{"compound": "CoNi7", "space_group": "Cmmm", "method": "EAM (force field)", "unit-cell volume [Å³]": 174.9, "number of atoms in the cell": 16}
{"compound": "MgS (magnesium sulfide)", "space_group": "P-6m2", "method": "r2SCAN+rVV10", "unit-cell volume [Å³]": 176.4, "number of atoms in the cell": 10}
{"compound": "yttrium copper nickel sulfide YCuNiS4", "space_group": "P-1", "method": "r2SCAN+rVV10", "unit-cell volume (56 atoms) [Å³]": 1070, "volume per atom [Å³]": 19.10}
{"compound": "Al5GaN5As", "space_group": "Cm", "method": "rVV10", "unit-cell volume [Å³]": 301.1, "number of atoms in the cell": 24}
{"compound": "HfLuSbO6", "space_group": "P312", "method": "DFT (PBEsol)", "unit-cell volume [Å³]": 115.3, "number of atoms in the cell": 9}
{"compound": "Zn5Si28P4", "space_group": "P2/m", "method": "r2SCAN+rVV10", "unit-cell volume [Å³]": 777.0, "number of formula units Z": 1, "volume per atom [Å³]": 21.00}
{"compound": "zirconium cobalt ruthenium silicide Zr2CoRuSi2", "space_group": "C2/m", "method": "r2SCAN meta-GGA", "unit-cell volume (Z = 2) [Å³]": 184.7, "volume per atom [Å³]": 15.39}
{"compound": "CaFe2O4 (calcium ferrite)", "space_group": "R3m", "method": "r2SCAN+U", "unit-cell volume (hexagonal axes, Z = 6) [Å³]": 508.6}
{"compound": "SnVF4", "space_group": "Pna21", "method": "r2SCAN+U+rVV10", "unit-cell volume [Å³]": 329.0, "number of formula units Z": 4}
{"compound": "In2Ga2AsSb3", "space_group": "Pm", "method": "r2SCAN meta-GGA", "unit-cell volume [Å³]": 242.9, "number of formula units Z": 1, "volume per atom [Å³]": 30.37}
{"compound": "LaAl6 intermetallic", "space_group": "Pm-3m", "method": "DFT (PBE)", "unit-cell volume [Å³]": 223.5, "number of atoms in the cell": 7}
{"compound": "InBP2", "space_group": "R3m", "method": "DFT (PBEsol)", "unit-cell volume (hexagonal axes) [Å³]": 214.1, "number of formula units Z": 3}
{"compound": "Na2CuAu3 intermetallic", "space_group": "R-3m", "method": "r2SCAN meta-GGA", "unit-cell volume (hexagonal axes, Z = 3) [Å³]": 337.7}
{"compound": "LiPd2Au9 intermetallic", "space_group": "P-3m1", "method": "HSE06 hybrid DFT", "unit-cell volume [Å³]": 201.2, "number of atoms in the cell": 12, "volume per atom [Å³]": 16.77}
{"compound": "barium technetium oxide Ba3Tc2O7", "space_group": "I4/mmm", "method": "r2SCAN meta-GGA", "unit-cell volume [Å³]": 349.0, "number of atoms in the cell": 24, "volume per atom [Å³]": 14.54}
{"compound": "WSe3 (tungsten triselenide)", "space_group": "P6/mmm", "method": "PET-MAD-S 1.6 (machine-learned potential)", "unit-cell volume [Å³]": 374.3, "number of atoms in the cell": 12, "volume per atom [Å³]": 31.19}
{"compound": "copper gallium germanide Cu6GaGe", "space_group": "Pmm2", "method": "r2SCAN meta-GGA", "unit-cell volume (Z = 1) [Å³]": 98.00}
{"compound": "sodium cerium selenide NaCeSe2", "space_group": "R-3m", "method": "r2SCAN+rVV10", "unit-cell volume (hexagonal axes) [Å³]": 328.8, "number of atoms in the cell": 12}
{"compound": "CaTaIr2Al", "space_group": "I-4m2", "method": "r2SCAN+D3(BJ)", "unit-cell volume (Z = 2) [Å³]": 189.9, "volume per atom [Å³]": 18.99}
{"compound": "Ag2ZnGa intermetallic", "space_group": "I-4m2", "method": "MACE-MPA-0 (machine-learned potential)", "unit-cell volume [Å³]": 134.9, "number of formula units Z": 2}
{"compound": "InSr2O3Cl", "space_group": "P4/nmm", "method": "MACE-MPA-0+D3(BJ) (machine-learned potential)", "unit-cell volume (Z = 2) [Å³]": 244.9}
{"compound": "LaAu2Ag2", "space_group": "I4/mmm", "method": "SevenNet-0 (machine-learned potential)", "unit-cell volume (10 atoms) [Å³]": 227.4}
{"compound": "mercury lead tin telluride HgPb2Sn2Te5", "space_group": "Imm2", "method": "TM", "unit-cell volume (20 atoms) [Å³]": 625.0}
{"compound": "Sr13Ca3", "space_group": "Amm2", "method": "r2SCAN meta-GGA", "unit-cell volume [Å³]": 1734, "number of formula units Z": 2}